crystal	space group	system	functional	remark	energy of defect formation with the Fermi level at the gap centre [eV]
Ba2Si5N8	Pmn21	Si interstitial (Si_i), under the most favorable growth conditions for the defect	r2SCAN with HSE06 band edges	further charges may be stable	5.15
stannite HgCu2SiTe4	-	Hg vacancy (V_Hg), under the most favorable growth conditions for the defect	r2SCAN+rVV10 with HSE06 band edges	-	0.63
WSeS	P-6m2	Nb replacing W (Nb_W), under growth conditions most conducive to the defect, on the 1a site at (0, 0, 0)	r2SCAN+rVV10 with HSE06 band edges	further charges may be stable	-0.34
ZnCd2O3	Imm2	O interstitial (O_i), under the most favorable growth conditions for the defect	r2SCAN with HSE06 band edges	-	2.39
BiTlS2	R-3m	Tl interstitial (Tl_i), under the most favorable growth conditions for the defect	r2SCAN+rVV10 with HSE06 band edges	-	1.39
Sr3SbBO3	P63/mmc	interstitial H, in the growth that favours it most	r2SCAN with HSE06 band edges	-	1.62
SnSrO3	Cmcm	La replacing Sr (La_Sr), under the most favorable growth conditions for the defect	r2SCAN with HSE06 band edges	-	-0.66
CdP2	I4122	Ge replacing P (Ge_P), under the most favorable growth conditions for the defect	r2SCAN with HSE06 band edges	further charges may be stable	1.06
tetradymite (Bi2Te2S)	R-3m, #166	cerium-on-bismuth substitution, at the allowed chemical potentials that minimize its formation energy	r2SCAN+rVV10 with HSE06 band edges	further charges may be stable	0.96
BaB2Se6	Cmce	Ba vacancy, in the growth that favours it most	r2SCAN with HSE06 band edges	further charges may be stable	0.36
MoSrN3	P1	N vacancy (V_N), lattice site 1a (0.65 0.38 0.68), host decomposition products as atomic reservoirs	r2SCAN with HSE06 band edges	further charges may be stable	-0.66
K2LiGaF6	Fm-3m	Mg on Li's site, in the growth that favours it most	r2SCAN with HSE06 band edges	further charges may be stable	-1.02